## L12 Pd₃Fe (space group #221)
LAK results
unit-cell volume: 61.90 Å³
number of formula units Z: 1

## AuLaO₂ (space group #166)
r²SCAN results
unit-cell volume (hexagonal axes, 12 atoms): 232.3 Å³

## Zr₅Ga₂Sb₂ (space group #64)
r²SCAN results
unit-cell volume (Z = 4): 779.8 Å³

## Hf₃Zr₅Al₄ (space group #8)
BEEF-vdW results
unit-cell volume: 501.7 Å³
number of atoms in the cell: 24

## hexagonal gallium monophosphide
r2SCAN+D3(BJ)-ATM results
unit-cell volume (4 atoms): 80.16 Å³

## GaAlAsSb (space group #160)
revPBE results
unit-cell volume (hexagonal axes): 332.7 Å³
number of formula units Z: 3

## calcite-type zinc(II) carbonate
PBEsol results
unit-cell volume (hexagonal axes): 280.5 Å³
number of formula units Z: 6

## K2PbHfSe4 (space group P2/m)
SCAN+rVV10 results
unit-cell volume (8 atoms): 226.1 Å³